a LiZnP(110)/CuInS2(110) heterostructure was studied in r2SCAN+rVV10 with HSE06 band edges, where its VBM of the film relative to the substrate equals 0.562 eV and its CBM of the film relative to the substrate equals 1.23 eV. orthorhombic Co2NiGa2 (space group Cmcm) was studied in r2SCAN, where its d ln μ/d ln V of the magnetic moment μ equals 1.20 and its hydrostatic bulk modulus equals 178 GPa. Within r2SCAN, NdPS (space group Pnma) (at 300 K) is found to have an a-axis phonon thermal conductivity κph of 6.2 W/m-K, a b-axis lattice thermal conductivity of 8.2 W/m-K and a LTC along the c-axis of 3.3 W/m-K. Within bond-order (force field), Cd4SeTe3 (space group Pm) is found to have a mean atomic volume of 32.3 Å3/atom.